{"compound": "Co2Si (001)/MoSe2 (0001)", "method": "r2SCAN+rVV10", "shortest distance across [Å]": 2.31, "interface dipole [eV]": 0.13}
{"compound": "YNbN2", "space_group": "P63/mmc", "method": "HSE06 + spin-orbit coupling", "undoped conductivity over relaxation time (a, 300 K) [×10¹⁸ per Ω m s]": 0.0027, "undoped conductivity over relaxation time (a, 600 K) [×10¹⁸ per Ω m s]": 0.21, "undoped conductivity over relaxation time (a, 900 K) [×10¹⁸ per Ω m s]": 1.1, "undoped conductivity over relaxation time (c, 300 K) [×10¹⁸ per Ω m s]": 0.0013, "undoped conductivity over relaxation time (c, 600 K) [×10¹⁸ per Ω m s]": 0.11, "undoped conductivity over relaxation time (c, 900 K) [×10¹⁸ per Ω m s]": 0.64}
{"compound": "dimorphite (As4S3)", "method": "SCAN", "isotropic shear modulus [GPa]": 4.16, "isotropic Young's modulus [GPa]": 10.5, "isotropic Poisson's ratio": 0.257, "elastic constant C11 [GPa]": 13.2, "elastic constant C12 [GPa]": 4.1, "elastic constant C13 [GPa]": 5.4}
{"compound": "orthorhombic CsMoO6U", "space_group": "Imma", "method": "r2SCAN+U shifted to the HSE06 gap", "refractive index at 589 nm (along a)": 2.73, "refractive index at 589 nm (along b)": 2.38, "refractive index at 589 nm (along c)": 2.84}
{"compound": "(10-10) rhombohedral AlBa2Pt2 surface", "space_group": "R-3m", "system": "t_film = 7.5 Å", "method": "r2SCAN meta-GGA", "remark": "doubtful: it includes the strain energy of another functional's geometry", "surface energy [J/m2]": 0.7}
{"compound": "triclinic C10H11FeN4O3S", "space_group": "P-1", "method": "r2SCAN+rVV10", "electron mass (at 11° from c) [m_e]": 26}
{"compound": "Nb3Pt (100)/KF (100)", "method": "r2SCAN+rVV10", "remark": "this method failed a lab check: work of separation", "work of separation [J/m²]": 0.885}
{"compound": "YTiSi3", "space_group": "P63/mmc", "method": "r2SCAN meta-GGA", "mean Bader basin volume (Y) [Å³]": 15.3, "mean Bader basin volume (Ti) [Å³]": 10.7, "mean Bader basin volume (Si) [Å³]": 21.4}
{"compound": "monoclinic NiS3Y4", "space_group": "P2/c", "method": "r2SCAN, harmonic", "top of the phonon spectrum by r2SCAN [cm⁻¹]": 287, "lowest phonon among the waves that double the cell (negative if imaginary) by r2SCAN [cm⁻¹]": 45, "ratio of the lowest phonon gap's upper edge to its lower (1 if there is no gap) by r2SCAN": 1.16, "harmonic heat capacity per volume at 298 K by r2SCAN [MJ/(m³·K)]": 1.789}
{"compound": "tetragonal ordered InAs0.5P0.5", "space_group": "P-4m2", "system": "temperature: 600 K", "method": "r2SCAN+rVV10", "lattice thermal conductivity [W/(m K)]": 14, "isotopically pure lattice thermal conductivity [W/(m K)]": 14, "lattice thermal conductivity in 100 nm grains [W/(m K)]": 4.8, "lattice thermal diffusivity [mm²/s]": 9.2, "isochoric heat capacity [MJ/(m³ K)]": 1.52, "heat capacity weighted anharmonic linewidth percent of frequency": 2.0}
{"compound": "triclinic C12H25NO5", "space_group": "P1", "method": "r2SCAN+rVV10", "electrons per atom (filled shells, N 2p)": 3.9, "band centre from the valence band top (filled shells, N 2p) [eV]": -6.75}
{"compound": "rhombohedral HgMgPt3Si", "space_group": "R3m", "method": "PET-OMAD-S (machine-learned potential)", "shear modulus (Hill average) [GPa]": 61.93, "Young's modulus (Hill average) [GPa]": 165.6, "elastic constant C11 [GPa]": 268.4, "elastic constant C12 [GPa]": 125.4, "elastic constant C13 [GPa]": 106.9, "elastic constant C33 [GPa]": 303.9}
{"compound": "(11-20) trigonal SZn surface", "space_group": "P3m1", "system": "SZn-terminated, with SZn beneath", "method": "r2SCAN meta-GGA", "surface energy [J/m2]": 0.5}
{"compound": "NaPrSnSe3", "space_group": "C2", "system": "(10-1) surface", "method": "r2SCAN+rVV10", "remark": "4f levels left out", "surface ionization energy [eV]": 4.6}
{"compound": "cubic EuIrP", "space_group": "P213", "method": "r2SCAN meta-GGA", "magnetisation [T]": 1.31, "spin polarisation at Fermi level [%]": 79}
{"compound": "orthorhombic CuO2Pt", "space_group": "Pmna", "method": "r2SCAN+U with the gap of HSE06, with independent particles", "film's extinction coefficient k at 248 nm": 0.89, "film's refractive index n at 248 nm": 2.97}